{"formula": "orthorhombic IrLaS3", "sg": "Pnma", "xc": "r²SCAN+rVV10", "unit-cell volume [Å³]": 388.4, "number of formula units Z": 4}
{"formula": "tetragonal CaO3", "sg": "P-421m", "xc": "r²SCAN+rVV10", "unit-cell volume [Å³]": 84.64, "number of atoms in the cell": 8, "volume per atom [Å³]": 10.58}